Crystal  Symmetry  Case  Theory  Remark  Result  lab value
Cu2MgSiSeS3  Cm  -  r2SCAN meta-GGA  -  elastic modulus c46 -0.2 GPa  -
Sc3In on O-terminated diamond(110)  -  -  r2SCAN with HSE06 band edges  this method failed its lab check  n-type SBH 3.39 eV; p-type SBH 1.90 eV  -
P-1 HfZrO4(001) [baddeleyite (001)] with an I4/mmm TiAl3(112) overlayer  -  -  r2SCAN+rVV10 with HSE06 band edges  this method failed a lab check: a barrier's change between two metals on one substrate  n-type SBH 1.11 eV; p-type SBH 4.26 eV  -
Pt9AgIn2  P4/mmm  -  r2SCAN meta-GGA  -  zz component of the Ag electric-field-gradient tensor in its principal axis system 0.36 ×10²¹ V/m²; quadrupole asymmetry parameter for silver 0.00; zz component of the In electric-field-gradient tensor in its principal axis system -0.72 ×10²¹ V/m²; quadrupole asymmetry parameter for indium 0.00; modulus of the indium nuclear quadrupole coupling e²Qq/h 13.4 MHz; highest pure quadrupole resonance frequency of indium 2.23 MHz  -
Na2CeI6  R-3  -  r2SCAN+rVV10  -  zz component of the Na electric-field-gradient tensor in its principal axis system 0.038 ×10²¹ V/m²; quadrupole asymmetry parameter for sodium 0.00; modulus of the sodium nuclear quadrupole coupling e²Qq/h 0.095 MHz; highest pure quadrupole resonance frequency of sodium 0.047 MHz; zz component of the Ce electric-field-gradient tensor in its principal axis system -0.94 ×10²¹ V/m²; quadrupole asymmetry parameter for cerium 0.00  -
BaCu2Si(11-20) slab  P63/mmc  d_slab = 10.3 Å  r2SCAN meta-GGA  -  mean distance to the closest neighbouring atom 2.575 Å; geometric slab thickness excluding atomic radii 9.577 Å; minimum distance between any two atoms 2.364 Å  -
AlSe (aluminum monoselenide)  P63mc  -  r2SCAN+rVV10  -  elastic modulus c11 100 GPa; elastic modulus c12 27.6 GPa; elastic modulus c13 9.3 GPa; elastic modulus c33 32.8 GPa; elastic modulus c44 8.0 GPa  -
Nb2O5 (niobium pentoxide)  P-1  -  r2SCAN meta-GGA  -  E_hull 10 meV atom⁻¹; E_coh 6.75 eV atom⁻¹; density ρ 4.60 g cm⁻³  Nb2O5 (monoclinic): density 4.6 g/cm³; Nb2O5 (phase not stated): cohesive energy 6.85 eV per atom (atomization enthalpy at 298 K, from measured heats, thermochemical cycle)